{"compound": "InCl₂Br", "space_group": "C2/m", "system": "sheared by +4.5% between the [010] and [001] axes", "method": "HSE06+D3", "computed direct gap Eg,dir [eV]": 4.577, "strain energy per atom [meV atom⁻¹]": 1.596, "stress in shear [GPa]": 0.217}